Calculated properties

Zn(0001)/Cs2P3(111) junction / r²SCAN+rVV10 (remark: this method failed a lab check: work of separation) / work of separation: 0.49 J/m²
TiW(100) [bcc (100)]/Zr3AlN(010) junction / r²SCAN+rVV10 / work of separation: 3.55 J/m² / shortest distance across: 2.58 Å / contact potential: -0.177 eV
Co2FeAl(100)/WN(10-10) junction / r²SCAN+rVV10 / work of separation: 3.83 J/m² / shortest distance across: 2.05 Å / contact potential: -0.88 eV
Im-3m Na(100) on P6/mmm VB2(10-12) / r²SCAN+rVV10 / work of separation: 1.72 J/m² / shortest distance across: 2.68 Å / contact potential: -2.46 eV
SrMg2Sb2(0001)/Bi2O2Se(103) junction / r²SCAN+rVV10 / work of separation: 0.892 J/m² / shortest distance across: 1.97 Å
GaSb(100)/SrCuAs(10-10) junction / r²SCAN+rVV10 / work of separation: 0.964 J/m² / shortest distance across: 2.36 Å / interface dipole: 0.697 eV
LaB6(111)/InSe(0001) [P-6m2] junction / r²SCAN+rVV10 (remark: this method failed a lab check: work of separation) / work of separation: 0.37 J/m²
Ag(100)/TaMoN(001) junction / r²SCAN+rVV10 / work of separation: 1.49 J/m² / shortest distance across: 2.42 Å / contact potential: 1.57 eV
TaSi2(10-10)/Ru(10-11) junction, lattice match 3 / r²SCAN+rVV10 / work of separation: 5.05 J/m² / shortest distance across: 2.29 Å / contact potential: -0.622 eV
Ta(100)/NbGa3(112) junction / r²SCAN+rVV10 / work of separation: 3.53 J/m² / shortest distance across: 2.55 Å / contact potential: -0.43 eV
Pm-3m SrTiO3(100) on P4/nmm BiOI(001) / r²SCAN+rVV10 / work of separation: 0.405 J/m² / shortest distance across: 3.15 Å / interface dipole: 0.773 eV
CaZn2As2(0001)/SrCuAs(0001) junction / r²SCAN+rVV10 / work of separation: 1.09 J/m² / shortest distance across: 2.54 Å / interface dipole: 1.84 eV